First-principles data

PBEsol, with HSE06's band energies run on HgCd₂SeS₂ (Cmc2₁, orthorhombic) finished: acoustic phonon contribution to electron resistivity (to the nearest 5%) = 0.00 %, electron transport lifetime τtr = 60 fs, electron mobility along the highest-mobility axis (full matrix elements) = 850 cm² V⁻¹ s⁻¹, n-type Seebeck coefficient magnitude predicted by that model for 10¹⁸ carriers/cm³ = 210 μV K⁻¹, DOS effective mass m*d of electrons with HSE06 band energies = 0.12 mₑ, product of the electron mobility and the 3/2 power of the relative DOS effective mass = 34 cm² V⁻¹ s⁻¹
PBEsol, with HSE06's band energies run on InAl3Sb4 (P-43m) finished: acoustic phonon contribution to electron resistivity (to the nearest 5%) = 5 %, electron transport lifetime τtr = 120 fs, electron mobility along the highest-mobility axis (full matrix elements) = 690 cm² V⁻¹ s⁻¹, n-type Seebeck coefficient magnitude predicted by that model for 10¹⁸ carriers/cm³ = 320 μV K⁻¹, DOS effective mass m*d of electrons with HSE06 band energies = 0.31 mₑ, product of the electron mobility and the 3/2 power of the relative DOS effective mass = 120 cm² V⁻¹ s⁻¹